Calculated properties

Q: What does PBEsol+DMFT give for Ga on the Pt site (Ga_Pt) (next to 2 Mo, 6 Ni and 4 Pt) in MoPt₆Ni₅ [Cmmm, #65] (1 out of 18)?
A: The largest lasting moment of a d shell in the paramagnet is 0.343 μB and the largest instantaneous moment of a d shell is 1.781 μB.

Q: What does r²SCAN give for AlPO₄ (aluminum phosphate) [I4̄, #82]?
A: The rms displacement along one axis at 298 K (Al) is 0.095 Å, the rms displacement along one axis at 298 K (P) is 0.092 Å and the rms displacement along one axis at 298 K (O) is 0.127 Å.

Task: estimate the r²SCAN result for Mg₂TiSnO₆ [R3, #146].
Answer: elastic constant (C11) 328 GPa, elastic constant (C12) 128 GPa, elastic constant (C13) 108 GPa, elastic constant (C33) 303 GPa, elastic constant (C44) 99.6 GPa and elastic constant (C14) 7.8 GPa

Task: estimate the r²SCAN result for Ca3Pd3Sn [Cmcm].
Answer: elastic constant (C44) 18.9 GPa, elastic constant (C55) 22.4 GPa and elastic constant (C66) 26.0 GPa

Task: estimate the r²SCAN result for Ba₅Sr [Cmmm, #65].
Answer: magnetisation 0.030 T and spin polarisation at Fermi level 12 %

Task: estimate the r²SCAN+rVV10 result for amorphous Ag5Se95 (remark: a learned potential made the glass).
Answer: density 4.54 g/cm³

Q: What does r²SCAN give for WFe₆Al₅ [Cmmm, #65]?
A: The states at Fermi level with spin-orbit coupling is 0.52 per eV per atom and the cohesive energy with spin-orbit coupling is 4.58 eV/atom.

Task: estimate the r²SCAN+rVV10 shifted to the HSE06 gap result for C10H8N2O7P2Sn3 [P-1].
Answer: refractive index at long wavelengths 1.91, electronic permittivity 3.66, refractive index at 589 nm 1.99, birefringence at long wavelengths 0.096, birefringence at 589 nm 0.117 and Abbe number 13

Task: estimate the rSCAN result for Sr₂BiTaO₆ [Amm2, #38].
Answer: calculated smallest direct gap 3.997 eV

Q: What does r²SCAN+rVV10 give for C18H16CdN14O2 [P-1]?
A: The shear modulus is 8.4 GPa, the Young's modulus is 22.7 GPa, the Poisson ratio is 0.35, the density is 1.96 g/cm³, the hydrostatic bulk modulus is 18.4 GPa and the universal anisotropy index is 9.0.

Q: What does r²SCAN+rVV10 give for LiY(BH₄)₄ (lithium yttrium borohydride) [P4̄2m, #111]?
A: The field gradient Vzz (Li) is 0.00 ×10²¹ V/m², the field gradient Vzz (Y) is 4.75 ×10²¹ V/m², the field gradient's asymmetry (Y) is 0.00, the field gradient Vzz (B) is -0.76 ×10²¹ V/m², the field gradient's asymmetry (B) is 0.65 and the quadrupole coupling size (B) is 0.745 MHz.

Task: estimate the r²SCAN+rVV10 result for ordered MoTe₀.₅Se₁.₅ [Pm, #6].
Answer: colour CIELAB (L*) 68, colour CIELAB (a*) -1, colour CIELAB (b*) -3 and colour CIELAB (C*) 3

Task: estimate the r²SCAN+U+rVV10 result for CoAsO₄ [C2/m, #12].
Answer: bulk over shear modulus 1.44, longitudinal sound speed 5.65 km/s, transverse sound speed 3.39 km/s, mean sound speed 3.75 km/s, Debye temperature 515 K and minimum lattice thermal conductivity 1.5 W/(m K)

Q: What does r²SCAN give for FeNi6Rh2 [C2/m]?
A: The electrons per atom (filled shells, Fe 3d) is 6.5, the band centre from the Fermi level (filled shells, Fe 3d) is -3.47 eV, the electrons per atom (filled shells, Ni 3d) is 8.8, the band centre from the Fermi level (filled shells, Ni 3d) is -2.23 eV, the electrons per atom (filled shells, Rh 4d) is 8.4 and the band centre from the Fermi level (filled shells, Rh 4d) is -3.00 eV.

Q: What does r²SCAN+rVV10 give for amorphous Si55H45 at 2.042 g/cm³ (remark: a learned potential made the glass)?
A: The pressure is 6.4 GPa.

Task: estimate the r²SCAN + spin-orbit coupling result for BaSrSn [Pnma] (remark: The undoped crystal's own electrons and holes change the coefficient by 10 μV/K or more up to 10¹⁹ per cm³ at 600 K and up to 10²⁰ at 900 K, and the second set's often at heavier doping and lower temperature too. Those values, of which some even have their sign reversed, hang on the gap, and on giving electrons and holes the same relaxation time. r2SCAN usually makes a gap too narrow. HSE06 gives these bands a gap of 0.33 eV).
Answer: undoped conductivity over relaxation time (300 K) 0.0049 ×10¹⁸ per Ω m s, undoped conductivity over relaxation time (600 K) 0.27 ×10¹⁸ per Ω m s and undoped conductivity over relaxation time (900 K) 1.3 ×10¹⁸ per Ω m s

Task: estimate the HSE03 result for the (110) surface of Be2SeTe [I-42d] (7.6 Å film).
Answer: calculated smallest direct gap 3.203 eV

Q: What does r²SCAN give for TiAu [P4/mmm, #123]?
A: The resistivity times mean free path along worst axis is 9.46 ×10⁻¹⁶ Ω m².

Q: What does rev-vdW-DF2 give for Cl (chlorine) [Fmmm, #69] (under an applied pressure of 2 GPa)?
A: The lowest optical phonon at the zone centre (negative if imaginary) is -49.04 cm⁻¹.

Q: What does r²SCAN give for kotoite-type nickel orthoborate?
A: The net moment is 0.0 μB/atom.

Q: What does HSE give for Hf₃Ti₃GeSi₂ [P6̄2m, #189] (remark: doubtful: it includes the strain energy of another functional's geometry)?
A: The energy of formation is -0.8 eV/atom.

Task: estimate the r²SCAN+rVV10 result for Sc₂Te₃(001) grown on BAs(110).
Answer: work of separation 0.35 J/m², shortest distance across 2.31 Å and interface dipole -0.16 eV

Q: What does r²SCAN give for SrSc₂S₄ [Pnma, #62] (at T = 300 K)?
A: The lattice thermal conductivity within one 100 nm grain (a) is 1.9 W/(m K), the lattice thermal conductivity within one 100 nm grain (b) is 4.6 W/(m K) and the lattice thermal conductivity within one 100 nm grain (c) is 1.9 W/(m K).

Task: estimate the r²SCAN+rVV10 result for a-(Ge₀.₅₁Ti₀.₄₉)O₂ (remark: a learned potential made the glass; this method failed its lab check; its conductivities tend to be low).
Answer: Allen-Feldman thermal conductivity at 300 K 0.802 W/(m K) and thermal diffusivity at 300 K 0.364 mm²/s